HSE06 gives orthorhombic Ti3MoIr2 (space group Cmmm, #65) (biaxial ε∥ = +1%, (001) plane) a wavenumber of the lowest-lying optical phonon at the Brillouin zone centre (negative if imaginary) of 115.7 cm⁻¹.

r2SCAN gives tetragonal Cm2Ti2O5S2 (space group I4/mmm, #139) a principal EFG component Vzz at the Ti site of 2.67 ×10²¹ V/m², a quadrupole asymmetry parameter for titanium of 0.00, an absolute value of the nuclear quadrupole coupling constant of titanium of 16.0 MHz, a highest nuclear quadrupole resonance frequency of titanium of 3.42 MHz, a principal EFG component Vzz at the S site of 1.22 ×10²¹ V/m² and a quadrupole asymmetry parameter for sulfur of 0.01.

r2SCAN with HSE06 band edges predicts that O_i in alpha-LaB3O6 (optimal growth conditions for forming the defect) (remark: further charges may be stable) has a midgap formation energy of -0.46 eV.

r2SCAN predicts that cubic Nb3Pd (space group Pm-3n, #223) has a V/N of 17.3 Å³/atom.